Simulation summary

- Cs₂KLa₃Se₆ (space group C2/m): PET-MAD-S 1.6 (machine-learned potential) conventional cell volume 841.9 Å³, number of formula units Z 2
- K₂Ce₂NpS₆ (space group C2/m): r2SCAN+rVV10 conventional cell volume (Z = 2) 651.9 Å³
- ordered Mg₀.₅Cd₀.₅O (space group Pmmn): r2SCAN+D3(BJ) conventional cell volume (8 atoms) 88.91 Å³
- Pd₂AgZn (space group I4/mmm): r²SCAN conventional cell volume (Z = 2) 120.7 Å³